First-principles data

Formula & Symmetry & System & Method & Remark & N(E) within ~0.2 eV of EF [states/eV per atom] \\
\hline
Ta2Nb2C3 & R-3m & (10-11) surface, 10.7 Å film & PBEsol & doubtful: the cells may differ in a second way, such as a distortion that only some of them made, so their differences needn't come from the stated change & 0.422 \\